Simulation summary

| Compound | Space group | Theory | Mean shortest distance from S to any other atom [angstrom] | Mean shortest distance from Se to any other atom [angstrom] |
|---|---|---|---|---|
| Ag4Cd2Si2SeS7 | Pm, monoclinic | hybrid DFT (HSE06) | 2.138 | 2.266 |